Calculated properties

DFT (r2SCAN) predicts that AsSc4Se2Si (space group P2/m) has an unscreened Drude plasma energy of 3.73 eV, a minimum principal-axis bare plasma energy ħω_p,min of 3.56 eV, a ħω of the lowest plasmon of 17.70 eV, a solar absorptance of an opaque sample of 59 %, a visible light transmittance of a 10 nm film of 38 % and a spectral width of the hyperbolic regime of 0.00 eV.

DFT (r2SCAN) predicts that ScMgPtCu (space group F-43m) has an unscreened Drude plasma energy of 6.22 eV, a ħω of the lowest plasmon of 12.87 eV, a LSPR quality factor −ε′/ε″ (λ = 633 nm) of 1.2, a solar absorptance of an opaque sample of 32 %, a visible light transmittance of a 10 nm film of 51 % and an average interband ε₂ between 800 and 2500 nm of 31.

DFT (r2SCAN) gives C2NV8 (space group C2/m) an unscreened Drude plasma energy of 3.09 eV, a minimum principal-axis bare plasma energy ħω_p,min of 2.84 eV, a ħω of the lowest plasmon of 14.71 eV, a solar absorptance of an opaque sample of 40 %, a visible light transmittance of a 10 nm film of 17 % and a spectral width of the hyperbolic regime of 0.00 eV.

DFT (r2SCAN) predicts that Li2Cd5O5 (space group C2/m) has an unscreened Drude plasma energy of 1.52 eV, a minimum principal-axis bare plasma energy ħω_p,min of 1.06 eV, an interband absorption onset energy of 0.33 eV, a solar absorptance of an opaque sample of 76 %, a visible light transmittance of a 10 nm film of 70 % and a spectral width of the hyperbolic regime of 0.00 eV.

DFT (r2SCAN) gives Cu4Pt3Zn (space group Immm) an unscreened Drude plasma energy of 5.10 eV, a minimum principal-axis bare plasma energy ħω_p,min of 4.48 eV, a LSPR quality factor −ε′/ε″ (λ = 633 nm) of 0.48, a solar absorptance of an opaque sample of 33 %, a visible light transmittance of a 10 nm film of 21 % and a spectral width of the hyperbolic regime of 0.00 eV.

DFT (r2SCAN) predicts that SrYPd2 (space group P4/mmm) has an unscreened Drude plasma energy of 5.00 eV, a minimum principal-axis bare plasma energy ħω_p,min of 4.83 eV, a ħω of the lowest plasmon of 10.48 eV, a LSPR quality factor −ε′/ε″ (λ = 633 nm) of 0.48, a solar absorptance of an opaque sample of 42 % and a visible light transmittance of a 10 nm film of 40 %.

DFT (r2SCAN) gives Pd3AgB (space group Pm-3m) an unscreened Drude plasma energy of 2.94 eV, a ħω of the lowest plasmon of 23.00 eV, a LSPR quality factor −ε′/ε″ (λ = 633 nm) of 0.27, a solar absorptance of an opaque sample of 38 %, a visible light transmittance of a 10 nm film of 21 % and an average interband ε₂ between 800 and 2500 nm of 41.

DFT (r2SCAN) predicts that Ca2Rh5InGa2 (space group P4/mbm) has an unscreened Drude plasma energy of 3.11 eV, a minimum principal-axis bare plasma energy ħω_p,min of 2.91 eV, a ħω of the lowest plasmon of 12.28 eV, a LSPR quality factor −ε′/ε″ (λ = 633 nm) of 0.16, a solar absorptance of an opaque sample of 44 % and a visible light transmittance of a 10 nm film of 32 %.

DFT (r2SCAN) predicts that Ca3MgZn3 (space group C2/m) has an unscreened Drude plasma energy of 4.06 eV, a minimum principal-axis bare plasma energy ħω_p,min of 3.38 eV, a ħω of the lowest plasmon of 10.71 eV, a LSPR quality factor −ε′/ε″ (λ = 633 nm) of 1.7, a solar absorptance of an opaque sample of 22 % and a visible light transmittance of a 10 nm film of 46 %.

DFT (r2SCAN) predicts that Ir3Sr (space group R-3m) has an unscreened Drude plasma energy of 3.05 eV, a minimum principal-axis bare plasma energy ħω_p,min of 2.80 eV, a ħω of the lowest plasmon of 21.38 eV, a LSPR quality factor −ε′/ε″ (λ = 633 nm) of 0.27, a solar absorptance of an opaque sample of 35 % and a visible light transmittance of a 10 nm film of 17 %.

DFT (r2SCAN) gives NbPRu (space group Pnma) an unscreened Drude plasma energy of 1.97 eV, a minimum principal-axis bare plasma energy ħω_p,min of 1.56 eV, a ħω of the lowest plasmon of 23.54 eV, a solar absorptance of an opaque sample of 42 %, a visible light transmittance of a 10 nm film of 15 % and a spectral width of the hyperbolic regime of 0.00 eV.

DFT (r2SCAN) predicts that BCaSi (space group P-6m2) has an unscreened Drude plasma energy of 4.73 eV, a minimum principal-axis bare plasma energy ħω_p,min of 4.16 eV, a ħω of the lowest plasmon of 15.74 eV, an interband absorption onset energy of 1.04 eV, a solar absorptance of an opaque sample of 59 % and a visible light transmittance of a 10 nm film of 63 %.

DFT (r2SCAN) gives In4IrPtSr2 (space group Amm2) an unscreened Drude plasma energy of 3.95 eV, a minimum principal-axis bare plasma energy ħω_p,min of 3.01 eV, a ħω of the lowest plasmon of 11.78 eV, a LSPR quality factor −ε′/ε″ (λ = 633 nm) of 0.23, a solar absorptance of an opaque sample of 43 % and a visible light transmittance of a 10 nm film of 33 %.

DFT (r2SCAN) predicts that Ge6Ta2W (space group C222) has an unscreened Drude plasma energy of 2.91 eV, a minimum principal-axis bare plasma energy ħω_p,min of 2.69 eV, a ħω of the lowest plasmon of 20.01 eV, a solar absorptance of an opaque sample of 45 %, a visible light transmittance of a 10 nm film of 13 % and a spectral width of the hyperbolic regime of 0.00 eV.

DFT (r2SCAN) gives CaGe2PdRh (space group I-4m2) an unscreened Drude plasma energy of 4.27 eV, a minimum principal-axis bare plasma energy ħω_p,min of 4.16 eV, a ħω of the lowest plasmon of 15.05 eV, a LSPR quality factor −ε′/ε″ (λ = 633 nm) of 0.30, a solar absorptance of an opaque sample of 43 % and a visible light transmittance of a 10 nm film of 37 %.

DFT (r2SCAN) gives LaFeNi4 (space group P-6m2) an unscreened Drude plasma energy of 3.73 eV, a minimum principal-axis bare plasma energy ħω_p,min of 3.47 eV, a ħω of the lowest plasmon of 12.04 eV, a LSPR quality factor −ε′/ε″ (λ = 633 nm) of 0.28, a solar absorptance of an opaque sample of 37 % and a visible light transmittance of a 10 nm film of 20 %.

DFT (r2SCAN) gives Ag3Au2Sr2 (space group C2/m) an unscreened Drude plasma energy of 4.80 eV, a minimum principal-axis bare plasma energy ħω_p,min of 3.68 eV, a ħω of the lowest plasmon of 7.39 eV, a LSPR quality factor −ε′/ε″ (λ = 633 nm) of 0.77, a solar absorptance of an opaque sample of 35 % and a visible light transmittance of a 10 nm film of 38 %.

DFT (r2SCAN) gives Ga8Mg3Pd3 (space group Immm) an unscreened Drude plasma energy of 5.10 eV, a minimum principal-axis bare plasma energy ħω_p,min of 4.13 eV, a ħω of the lowest plasmon of 14.39 eV, a LSPR quality factor −ε′/ε″ (λ = 633 nm) of 0.22, a solar absorptance of an opaque sample of 32 % and a visible light transmittance of a 10 nm film of 17 %.

DFT (r2SCAN) gives Mg4N8Nb3Zr (space group R-3m) an unscreened Drude plasma energy of 4.35 eV, a minimum principal-axis bare plasma energy ħω_p,min of 2.60 eV, a ħω of the lowest plasmon of 1.76 eV, an optical transparency window width ΔE above the plasmon of 0.57 eV, a solar absorptance of an opaque sample of 56 % and a visible light transmittance of a 10 nm film of 84 %.

DFT (r2SCAN) predicts that PtTiV2 (space group P4_2/mmc) has an unscreened Drude plasma energy of 3.08 eV, a minimum principal-axis bare plasma energy ħω_p,min of 2.54 eV, a ħω of the lowest plasmon of 10.93 eV, a LSPR quality factor −ε′/ε″ (λ = 633 nm) of 0.31, a solar absorptance of an opaque sample of 34 % and a visible light transmittance of a 10 nm film of 15 %.

DFT (r2SCAN) predicts that Ta4Mo3 (space group I4/mmm) has an unscreened Drude plasma energy of 7.16 eV, a minimum principal-axis bare plasma energy ħω_p,min of 6.39 eV, a ħω of the lowest plasmon of 14.71 eV, a solar absorptance of an opaque sample of 35 %, a visible light transmittance of a 10 nm film of 20 % and a spectral width of the hyperbolic regime of 0.00 eV.

DFT (r2SCAN) gives Se3Y4Zn (space group I4/mmm) an unscreened Drude plasma energy of 2.45 eV, a minimum principal-axis bare plasma energy ħω_p,min of 2.36 eV, a ħω of the lowest plasmon of 12.07 eV, a solar absorptance of an opaque sample of 55 %, a visible light transmittance of a 10 nm film of 45 % and a spectral width of the hyperbolic regime of 0.00 eV.

DFT (r2SCAN) predicts that CuZr4S8 (space group F-43m) has an unscreened Drude plasma energy of 2.38 eV, a ħω of the lowest plasmon of 0.78 eV, an optical transparency window width ΔE above the plasmon of 0.32 eV, a solar absorptance of an opaque sample of 70 %, a visible light transmittance of a 10 nm film of 40 % and an average interband ε₂ between 800 and 2500 nm of 1.1.

DFT (r2SCAN) gives Ti3TaC2As2 (space group P3m1) an unscreened Drude plasma energy of 3.20 eV, a minimum principal-axis bare plasma energy ħω_p,min of 3.01 eV, a ħω of the lowest plasmon of 21.08 eV, a solar absorptance of an opaque sample of 47 %, a visible light transmittance of a 10 nm film of 27 % and a spectral width of the hyperbolic regime of 0.00 eV.